crystal	space group	case	functional	remark	result
Ca2Ru2CAs2	C2/m	-	r2SCAN meta-GGA	-	ε2 at 0.5 eV excluding the intraband (Drude) term 25; ε2 at 0.75 eV excluding the intraband (Drude) term 18; ε2 at 1 eV excluding the intraband (Drude) term 14; ε2 at 1.25 eV excluding the intraband (Drude) term 16; ε2 at 1.5 eV excluding the intraband (Drude) term 12; ε2 at 2 eV excluding the intraband (Drude) term 15
TiV2	P63/mmc	-	r2SCAN meta-GGA	-	density of states at the Fermi level 1.42 per eV per atom
Y2Ni2Ir2P3	I-4m2	-	r2SCAN meta-GGA	-	computed energy gap 0.0 eV
Au8In2Sn	Immm	-	r2SCAN meta-GGA	-	ε2 at 0.5 eV excluding the intraband (Drude) term 140; ε2 at 0.75 eV excluding the intraband (Drude) term 90; ε2 at 1 eV excluding the intraband (Drude) term 59; ε2 at 1.25 eV excluding the intraband (Drude) term 36; ε2 at 1.5 eV excluding the intraband (Drude) term 23; ε2 at 2 eV excluding the intraband (Drude) term 16
LaPdCuSi2	I-4m2	-	r2SCAN meta-GGA	-	ρ_calc 6.84 g/cm^3; E_compound − E_competing phases 0 meV atom⁻¹; cohesive energy Ec 5.04 eV atom⁻¹; D(EF) 0.36 per eV per atom
ZrNbW4	F-43m	-	PET-OMAD-S (machine-learned potential)	without LO-TO splitting	highest optical phonon frequency at Γ 278 cm^-1
Pb3BiRu4O13	Cm	-	r2SCAN meta-GGA	-	magnetic moment 0.0 μ_B/atom
CsLi2I2Cl	Cmcm	-	r2SCAN+rVV10 shifted to the HSE06 gap	-	photon energy hν at the 1 per micron onset of direct absorption 5.38 eV; computed optical absorption onset relative to Eg 0.25 eV; photon energy hν at the 10 per micron onset of direct absorption 5.93 eV; linear absorption coefficient (direct transitions, 589 nm) 0.00 per μm; ideal solar conversion efficiency of a 0.5 micron thick PV cell without phonon-assisted absorption 0.0 %
C13H10N2O6S	P-1	-	r2SCAN+rVV10	-	Vzz(S) 4.90 ×10²¹ V/m²; η of the EFG at S 0.19; magnitude of CQ(S) 8.22 MHz; highest zero-field quadrupole resonance frequency of the S nuclei 4.14 MHz
Y3AlC3	Pmma	-	r2SCAN with spin–orbit coupling	The undoped crystal's own electrons and holes change the coefficient by 10 μV/K or more up to 10²¹ per cm³ at 300 K, up to 10²¹ at 600 K and up to 10²¹ at 900 K, and the second set's often at heavier doping and lower temperature too. Those values, of which some even have their sign reversed, hang on the overlap, and on giving electrons and holes the same relaxation time. r2SCAN can close a real gap. HSE06 gives these bands no gap	intrinsic electrical conductivity in the c direction divided by the relaxation time at 300 K 110 ×10¹⁸ per Ω m s; intrinsic electrical conductivity in the c direction divided by the relaxation time at 600 K 110 ×10¹⁸ per Ω m s; intrinsic electrical conductivity in the c direction divided by the relaxation time at 900 K 100 ×10¹⁸ per Ω m s
PdAu2In	F-43m	-	PET-OMAD-S (machine-learned potential)	-	volume per atom 17 A^3/atom
C12H17NO4S	P21	-	r2SCAN+rVV10	-	energy above the hull (EAH) 127 meV atom⁻¹; cohesive energy Ec 4.67 eV atom⁻¹; ρ_calc 1.44 g/cm^3
Pt4CuSn	C2/m	(010) facet, 9.4-Å-thick slab	DFT-LDA	-	DOS within ~0.2 eV of EF 0.672 states/eV per atom
Be2Si2AsP3	C2	-	r2SCAN meta-GGA	-	Vzz(As) -16.7 ×10²¹ V/m²; η of the EFG at As 0.71; magnitude of CQ(As) 126 MHz; highest zero-field quadrupole resonance frequency of the As nuclei 67.9 MHz
ZrFe10Si2	Immm	-	r2SCAN meta-GGA	-	magnetic moment 1.8 μ_B/atom
KAl(CO3)2	R-3	for T = 600 K	r2SCAN meta-GGA	-	a-axis lattice thermal conductivity 3.6 W/mK; lattice thermal conductivity κl in the b direction 3.6 W/mK; κL,c 0.92 W/mK